Computed values

DFT (PBE) run on Cd3MgZnSeTe4 in C222, orthorhombic finished: cell volume V (40 atoms) = 1326 Å³